DFT results

## Sc<sub>2</sub>VTe<sub>4</sub> (#8)
r2SCAN+rVV10 results
slope of E<sub>g</sub> versus pressure: -44.5 meV/GPa
theoretical hydrostatic deformation potential of the gap (dE_g/dlnV): 2.22 eV
theoretical a<sub>V</sub> (lowest direct gap): 2.07 eV
d(log moment)/d(log volume): 0.22
inverse volume compressibility: 49.9 GPa

## ScSe2 (C2/m)
r²SCAN results
slope of E<sub>g</sub> versus pressure: -5.7 meV/GPa
theoretical hydrostatic deformation potential of the gap (dE_g/dlnV): 0.38 eV
theoretical a<sub>V</sub> (lowest direct gap): 0.27 eV
inverse volume compressibility: 66.3 GPa

## Rb2In2B2P4O16(OH)2 (P-1)
r²SCAN results
slope of E<sub>g</sub> versus pressure: 81.4 meV/GPa
theoretical hydrostatic deformation potential of the gap (dE_g/dlnV): -4.90 eV
theoretical a<sub>V</sub> (lowest direct gap): -4.77 eV
inverse volume compressibility: 60.1 GPa

## Na<sub>5</sub>GeP<sub>3</sub> (#14)
r²SCAN results
slope of E<sub>g</sub> versus pressure: -7.4 meV/GPa
theoretical hydrostatic deformation potential of the gap (dE_g/dlnV): 0.24 eV
theoretical a<sub>V</sub> (lowest direct gap): -0.61 eV
inverse volume compressibility: 32.5 GPa

## GeV<sub>2</sub>O<sub>4</sub>F<sub>2</sub> (#62)
r2SCAN+U results
slope of E<sub>g</sub> versus pressure: -9.8 meV/GPa
theoretical hydrostatic deformation potential of the gap (dE_g/dlnV): 1.14 eV
theoretical a<sub>V</sub> (lowest direct gap): 1.14 eV
d(log moment)/d(log volume): 0.12
inverse volume compressibility: 116 GPa

## BaTi<sub>4</sub>N<sub>6</sub> (#63)
r²SCAN results
slope of E<sub>g</sub> versus pressure: -13.9 meV/GPa
theoretical hydrostatic deformation potential of the gap (dE_g/dlnV): 2.83 eV
theoretical a<sub>V</sub> (lowest direct gap): 2.04 eV
inverse volume compressibility: 203 GPa

## SrCa<sub>2</sub>RhO<sub>5</sub> (#71)
r²SCAN results
slope of E<sub>g</sub> versus pressure: -0.7 meV/GPa
theoretical hydrostatic deformation potential of the gap (dE_g/dlnV): 0.09 eV
theoretical a<sub>V</sub> (lowest direct gap): 0.08 eV
d(log moment)/d(log volume): 1.08
inverse volume compressibility: 134 GPa

## AgZnInSe<sub>3</sub> (#8)
r2SCAN+rVV10 results
slope of E<sub>g</sub> versus pressure: 37.9 meV/GPa
theoretical hydrostatic deformation potential of the gap (dE_g/dlnV): -2.19 eV
theoretical a<sub>V</sub> (lowest direct gap): -2.10 eV
inverse volume compressibility: 57.9 GPa

## Ba<sub>2</sub>MgZrSe<sub>5</sub> (#36)
r2SCAN+rVV10 results
slope of E<sub>g</sub> versus pressure: -76.8 meV/GPa
theoretical hydrostatic deformation potential of the gap (dE_g/dlnV): 3.14 eV
theoretical a<sub>V</sub> (lowest direct gap): 2.80 eV
inverse volume compressibility: 40.9 GPa

## Ge<sub>7</sub>Si<sub>9</sub> (#1)
r²SCAN results
slope of E<sub>g</sub> versus pressure: -16.2 meV/GPa
theoretical hydrostatic deformation potential of the gap (dE_g/dlnV): 1.39 eV
theoretical a<sub>V</sub> (lowest direct gap): 1.05 eV
inverse volume compressibility: 86.0 GPa

## NiMn<sub>2</sub>O<sub>6</sub> (#12)
r2SCAN+U+rVV10 results
slope of E<sub>g</sub> versus pressure: -60.6 meV/GPa
theoretical hydrostatic deformation potential of the gap (dE_g/dlnV): 2.70 eV
theoretical a<sub>V</sub> (lowest direct gap): 1.43 eV
d(log moment)/d(log volume): 0.11
inverse volume compressibility: 44.5 GPa

## BaSr2Si3O9 (P-1)
r²SCAN results
slope of E<sub>g</sub> versus pressure: 77.9 meV/GPa
theoretical hydrostatic deformation potential of the gap (dE_g/dlnV): -5.78 eV
theoretical a<sub>V</sub> (lowest direct gap): -5.78 eV
inverse volume compressibility: 74.2 GPa